Formula  Space group  System  measured  Functional  Calculated bandgap energy [eV]
HfZrO2Se2  Pmm2, orthorhombic  under 10 GPa pressure  -  HSE06@PBE  1.73
LaCmO2Cl2  P4mm, tetragonal  -  -  HSE06  5.63
CsCuIrS3  P21/m  -  -  HSE06  0.00
Sc2Rh4PbAl  P4/mmm, tetragonal  -  -  rSCAN  0.00
Tl3CuNb2Se12  P21/c, monoclinic  -  -  PBE0  2.47
PtAu2Sn2Ge2  C2/m, monoclinic  -  -  HSE06  0.00
SrCo2(AsO4)2  P-1, triclinic  -  -  r2SCAN+U  3.17
W4Mo3Te6S8  R3  -  -  DD-r2SCANH with spin-orbit coupling  1.39
Pd5ZnBi  P4/mmm, tetragonal  (001)-plane biaxial strain: +3%  -  PBEsol  0.00
YZnAl  P63/mmc, hexagonal  constrained to the YZnSn lattice  -  HISS  0.00
V  Fm-3m  -  V (phase not stated): band gap 0 eV (metallic, no gap)  r2SCAN  0.00
Ca2MgPd2  Immm, orthorhombic  -  -  r2SCAN  0.00